1. PdCu3Zn4 in I4/mmm: r2SCAN meta-GGA wavelength at the reflectance minimum 460 nm, reflectivity at the dip wavelength 39 %
2. InSr8Ba2 in C2/m, #12: r2SCAN meta-GGA cohesive energy (E_coh) 1.97 eV per atom, mass density 3.11 g cm⁻³
3. Sr4Se3S in R-3m, N on S's site: r2SCAN+rVV10 with HSE06 band edges zero-phonon line (ZPL) for electron capture at q = 0 1.64 eV, relaxation energy E_rel (electron capture, initial charge 0) 0.63 eV, average phonon energy for electron capture in charge state 0 19 meV, lower bound to the Huang-Rhys S factor for electron capture at a centre in charge state 0 33.5, classical NMP barrier (e⁻ capture, initial charge state 0) 0.41 eV, free-to-bound emission peak (radiative electron capture, initial q = 0) 1.01 eV
4. HfSe in P-6m2, #187: r2SCAN meta-GGA average Hf Bader charge 1.35 e, average Se Bader charge -1.35 e
5. LaBa2Te3 in P-3m1, #164: r2SCAN+rVV10 ε2^inter(3 eV) 3.4, ε2^inter(5 eV) 6.7
6. RuInO3 in P2/c, #13: r2SCAN meta-GGA formation energy per atom -1.37 eV per atom
7. C33H20 in I-4, #82: r2SCAN+rVV10 minimum carbon–hydrogen bond distance d_min 1.07 Å, smallest carbon–carbon separation d_min 1.21 Å
8. Mo2Ti3Si3 in Amm2, #38: r2SCAN meta-GGA Fermi-level density of states 0.59 per eV per atom
9. In3PdRu2Sc3 in P-62m, #189: r2SCAN meta-GGA principal EFG component Vzz at the Sc site 2.66 ×10²¹ V/m², (Vxx − Vyy)/Vzz at the Sc site 0.14, Sc NQCC (absolute value) 14.1 MHz, highest NQR transition frequency for Sc 3.02 MHz, principal EFG component Vzz at the Ru site 5.76 ×10²¹ V/m², (Vxx − Vyy)/Vzz at the Ru site 0.00
10. Zn3Pd2 in R-3m, #166: HSE06 hybrid DFT formation energy per atom -0.58 eV per atom
11. V2O3F3 in Cm, #8: r2SCAN+U+rVV10 shifted to the HSE06 gap refractive index nb at 589 nm 1.96, n(589 nm) nearly ⊥ ab 2.11, refractive index at 589 nm in a direction 5° from the a axis 2.19
12. AmCrS3 in Pnma, #62: r2SCAN meta-GGA formation energy per atom -1.51 eV per atom
13. NiAg2TeO6 in P-1, #2: r2SCAN+U stiffness matrix element C11 197 GPa, stiffness matrix element C12 52.9 GPa, stiffness matrix element C13 128 GPa, stiffness matrix element C22 113 GPa, stiffness matrix element C23 107 GPa, stiffness matrix element C33 274 GPa
14. GaCdCsF6 in Imma, #74: r2SCAN with spin–orbit coupling valence-band spin splitting Δv 0.00 meV, linear-in-k valence-band spin-splitting parameter 0.00 eV Å, spin splitting ΔCB 0.00 meV, conduction-band spin-splitting coefficient α 0.00 eV Å
15. cubic GaP(110) on perovskite YScO3(100): r2SCAN+rVV10 W_sep 1.41 J m⁻², shortest interfacial contact distance 1.93 Å, interface dipole 1.35 eV
16. SnGa in Pmmn, #59: r2SCAN meta-GGA ε2^inter(3 eV) 11, ε2^inter(5 eV) 2.2